Calculated properties

orthorhombic ZrAsTe (Immm) | r2SCAN | unit cell volume 276.5 Å³ | number of formula units Z 4 | volume per atom 23.04 Å³
corundum (Al2O3) | r2SCAN | unit cell volume (hexagonal axes, Z = 6) 255.0 Å³